First-principles data

formula; symmetry; theory; result
AgCuIn2SeSTe2; P1; DFT-PBEsol; "unit cell volume 218.9 Å³; number of atoms in the cell 8"
Cu6SnO8; Fm-3m, #225; r2SCAN+U; unit cell volume (60 atoms) 770.4 Å³
LiMnF3; R3c, #161; r2SCAN+U; unit cell volume (hexagonal axes, Z = 6) 329.1 Å³
AlB3N4; Pmm2, #25; PBE+D3(BJ); "unit cell volume 82.47 Å³; number of formula units Z 1; volume per atom 10.31 Å³"